Computed values

double perovskite Cs₂NaScCl₆ by HSE06 (remark: doubtful) => directionally averaged hole effective mass (harmonic mean) 1.804 m_0
rhombohedral BiAlO₃, +2.4% uniaxial strain along [11-20] by r2SCAN (remark: doubtful) => directionally averaged hole effective mass (harmonic mean) 1.580 m_0
Al2 N1 P1 (space group Pmn2₁) by mBJ (remark: doubtful) => directionally averaged hole effective mass (harmonic mean) 0.456 m_0
Zn6S2SeTe3 (space group Cm) by OFR2 => directionally averaged hole effective mass (harmonic mean) 0.260 m_0
LaScIn2O6 (space group R-3) by r2SCAN (remark: doubtful) => directionally averaged hole effective mass (harmonic mean) 2.282 m_0
Ca3TaN3 (space group Cmcm) by SCAN (remark: doubtful) => directionally averaged hole effective mass (harmonic mean) 0.537 m_0
S1 Se1 Zn2 (space group P-4m2), 4 + 4 superlattice by LDA => directionally averaged hole effective mass (harmonic mean) 0.302 m_0
Br2 Cd1 Cl2 K2 (space group I4/mmm) by r2SCAN (remark: doubtful) => directionally averaged hole effective mass (harmonic mean) 1.700 m_0
Mg1 Mo1 O4 (space group I4₁/amd) by MS1 => directionally averaged hole effective mass (harmonic mean) 4.129 m_0
Cd2 Pb1 Rb2 Se4 (space group C2/m) by rVV10 (remark: doubtful) => directionally averaged hole effective mass (harmonic mean) 1.043 m_0
S1 Se1 Te2 Zn4 (space group Cm) by r2SCAN => directionally averaged hole effective mass (harmonic mean) 0.255 m_0
Mg1 Pb1 Sn1 Te3 (space group C2/c), C2 order with 71% unlike pairs by r2SCAN => directionally averaged hole effective mass (harmonic mean) 0.115 m_0
Pb2MnI6 (space group P-31m) by HLE17 => directionally averaged hole effective mass (harmonic mean) 0.773 m_0, maximum local spin moment 4.560 Bohr magnetons
Ag3 Cu1 S2 (space group I4₁/a), +1.6% biaxial strain in the (001) plane by AM05 (remark: doubtful) => directionally averaged hole effective mass (harmonic mean) 0.651 m_0
K4Pt2Te3Se (space group Cm), +1.6% biaxial strain in the (100) plane, other dimensions held by r2SCAN => directionally averaged hole effective mass (harmonic mean) 1.443 m_0, E_strained − E_unstrained 3.685 meV per atom, mean in-plane normal stress in the tension-positive convention 1.175 GPa
Hg2 Mg2 S1 Se3 (space group P3m1) by GLLB-SC => directionally averaged hole effective mass (harmonic mean) 0.283 m_0
Al1 Fe1 H6 Na1 (space group P312), +1.5% biaxial strain in the (0001) plane by r2SCAN (remark: doubtful) => directionally averaged hole effective mass (harmonic mean) 6.511 m_0
H6 Mn1 Na1 Rb2 (space group P-3m1) by r2SCAN (remark: doubtful) => directionally averaged hole effective mass (harmonic mean) 5.481 m_0
RaAg2SnS4 (space group I222) by PBEsol => directionally averaged hole effective mass (harmonic mean) 0.409 m_0, G_Hill 14.85 GPa, Hill-averaged Young's modulus 39.22 GPa, Poisson's ratio (Voigt–Reuss–Hill average) 0.320, isotropic aggregate VP 3.148 km/s
In3Ga2Al2Sb7 (space group I-4m2) by r2SCAN => directionally averaged hole effective mass (harmonic mean) 0.086 m_0
Cl1 Li1 O2 (space group C2/c) by r2SCAN => directionally averaged hole effective mass (harmonic mean) 2.866 m_0, G_Hill 16.02 GPa, Hill-averaged Young's modulus 41.67 GPa, Poisson's ratio (Voigt–Reuss–Hill average) 0.301, isotropic aggregate VP 4.694 km/s
Sc2InSbO6 (space group R3) by PBEsol => directionally averaged hole effective mass (harmonic mean) 2.351 m_0, G_Hill 59.46 GPa, Hill-averaged Young's modulus 156.4 GPa, elastic stiffness coefficient c11 256.5 GPa, elastic stiffness coefficient c12 139.8 GPa
Cs1 Cu3 K1 P2 Rb1 (space group R-3m), 2 + 2 superlattice by PBEsol => directionally averaged hole effective mass (harmonic mean) 1.075 m_0, G_Hill 9.63 GPa, Hill-averaged Young's modulus 25.74 GPa, elastic stiffness coefficient c11 40.43 GPa, elastic stiffness coefficient c12 13.96 GPa, elastic stiffness coefficient c13 20.37 GPa
α-Ga2O3 (space group R-3c), -1.2% biaxial strain in the (10-10) plane by r2SCAN (remark: doubtful) => directionally averaged hole effective mass (harmonic mean) 1.385 m_0
F6 Pt1 Sr1 (space group Fm-3m), +4.5% biaxial strain in the (001) plane by HSE06 (remark: doubtful) => directionally averaged hole effective mass (harmonic mean) 7.657 m_0
Ca1 Ge2 O8 Pb3 (space group C2) by r2SCAN+SOC (remark: doubtful) => directionally averaged hole effective mass (harmonic mean) 1.830 m_0
F1 H4 Na5 (space group C2/m) by r2SCAN => directionally averaged hole effective mass (harmonic mean) 1.747 m_0
Al1 In1 Ir2 Mg2 Ti2 (space group P-4m2), +1% biaxial strain in the (001) plane, other dimensions held by WC => directionally averaged hole effective mass (harmonic mean) 0.692 m_0
In1 O3 Sc1 (space group P2/m) by GAM (remark: doubtful) => directionally averaged hole effective mass (harmonic mean) 2.422 m_0
As1 K1 Sn1 (space group P6₃mc), -1% biaxial strain in the (10-10) plane by r2SCAN => directionally averaged hole effective mass (harmonic mean) 0.359 m_0, E_strained − E_unstrained 1.238 meV per atom, mean in-plane normal stress in the tension-positive convention -0.605 GPa
Cl1 H2 I3 Y2 (space group P3m1) by r2SCAN+D3(BJ) => directionally averaged hole effective mass (harmonic mean) 1.181 m_0
Ba2 O5 Sc2 (space group P4/mmm) by r2SCAN+rVV10 => directionally averaged hole effective mass (harmonic mean) 1.200 m_0